At the r²SCAN level, Ba3La4O9 (space group R3) shows a dimensionless Fröhlich coupling strength for electrons of 3.05, a binding energy of the electron polaron of 159 meV, an electron polaron mass of 1.3 m_e and a mean longitudinal optical phonon energy of 50 meV.

At the r²SCAN level, Y₂Se₂S (space group Cmcm) shows a dimensionless Fröhlich coupling strength for electrons of 1.35, a binding energy of the electron polaron of 41 meV, an electron polaron mass of 0.73 m_e, a Fröhlich polaron coupling constant for holes of 1.34, a binding energy E_pol of a hole polaron of 41 meV and an effective mass of the hole polaron of 0.72 m_e.

According to r²SCAN, Na₃NdB₂O₆ (space group P2₁/c) has a dimensionless Fröhlich coupling strength for electrons of 3.37, a binding energy of the electron polaron of 176 meV, an electron polaron mass of 1.1 m_e and a mean longitudinal optical phonon energy of 50 meV.

According to r²SCAN, ErLiO₂ (space group P2₁/c) has a dimensionless Fröhlich coupling strength for electrons of 2.01, a binding energy of the electron polaron of 146 meV, an electron polaron mass of 0.68 m_e, a Fröhlich polaron coupling constant for holes of 4.45, a binding energy E_pol of a hole polaron of 329 meV and a mean longitudinal optical phonon energy of 70 meV.

At the r²SCAN+rVV10 and r²SCAN level, scandium formate (Sc(HCO₂)₃) (space group R3̄c) shows a dimensionless Fröhlich coupling strength for electrons of 4.42, a binding energy of the electron polaron of 315 meV, a Fröhlich polaron coupling constant for holes of 4.67, a binding energy E_pol of a hole polaron of 354 meV and a mean longitudinal optical phonon energy of 71 meV.

According to r²SCAN, ZnBe2Se3 (space group Cc) has a dimensionless Fröhlich coupling strength for electrons of 0.553, a binding energy of the electron polaron of 26 meV, an electron polaron mass of 0.41 m_e, a Fröhlich polaron coupling constant for holes of 0.727, a binding energy E_pol of a hole polaron of 35 meV and a mean longitudinal optical phonon energy of 47 meV.

At the r²SCAN level, K2ZrF6 (space group C2/c) shows a dimensionless Fröhlich coupling strength for electrons of 16.8 and a mean longitudinal optical phonon energy of 44 meV.

According to r²SCAN, Ag5VS4F2 (space group Amm2) has a dimensionless Fröhlich coupling strength for electrons of 1.00, a binding energy of the electron polaron of 27 meV, an electron polaron mass of 1.0 m_e and a mean longitudinal optical phonon energy of 26 meV.

According to r²SCAN, 4H-zinc sulfide has a dimensionless Fröhlich coupling strength for electrons of 0.532, a binding energy of the electron polaron of 23 meV, an electron polaron mass of 0.22 m_e, a Fröhlich polaron coupling constant for holes of 1.10, a binding energy E_pol of a hole polaron of 47 meV and an effective mass of the hole polaron of 1.2 m_e.

At the r²SCAN+rVV10 and r²SCAN level, InSiTe₃ (space group P3̄1m) shows a dimensionless Fröhlich coupling strength for electrons of 0.470, a binding energy of the electron polaron of 7.8 meV, an electron polaron mass of 0.30 m_e, a Fröhlich polaron coupling constant for holes of 0.573, a binding energy E_pol of a hole polaron of 9.5 meV and an effective mass of the hole polaron of 0.45 m_e.

According to r²SCAN, Ca₂BaO₃ (space group P3̄m1) has a dimensionless Fröhlich coupling strength for electrons of 2.73, a binding energy of the electron polaron of 168 meV, an electron polaron mass of 1.1 m_e, a Fröhlich polaron coupling constant for holes of 3.97 and a binding energy E_pol of a hole polaron of 249 meV.

At the r²SCAN level, ZnBeSi2N4 (space group I-4) shows a dimensionless Fröhlich coupling strength for electrons of 0.790, a binding energy of the electron polaron of 89 meV, an electron polaron mass of 0.51 m_e, a Fröhlich polaron coupling constant for holes of 2.15 and a binding energy E_pol of a hole polaron of 246 meV.

At the r²SCAN level, hexagonal lanthanum oxide shows a dimensionless Fröhlich coupling strength for electrons of 3.37, a binding energy of the electron polaron of 218 meV and a mean longitudinal optical phonon energy of 62 meV.

According to r²SCAN, Ba4AlSbO8 (space group Cmmm) has a dimensionless Fröhlich coupling strength for electrons of 2.17, a binding energy of the electron polaron of 128 meV, an electron polaron mass of 0.73 m_e and a mean longitudinal optical phonon energy of 57 meV.

According to r²SCAN, chalcopyrite CuBSe2 (space group I-42d) has a dimensionless Fröhlich coupling strength for electrons of 0.140, a binding energy of the electron polaron of 6.9 meV, an electron polaron mass of 0.44 m_e, a Fröhlich polaron coupling constant for holes of 0.147, a binding energy E_pol of a hole polaron of 7.1 meV and an effective mass of the hole polaron of 0.46 m_e.

At the r²SCAN+rVV10 and r²SCAN level, HgKSbS₃ (space group C2/c) shows a dimensionless Fröhlich coupling strength for electrons of 2.37, a binding energy of the electron polaron of 49 meV, an electron polaron mass of 1.1 m_e, a Fröhlich polaron coupling constant for holes of 3.41, a binding energy E_pol of a hole polaron of 71 meV and a mean longitudinal optical phonon energy of 20 meV.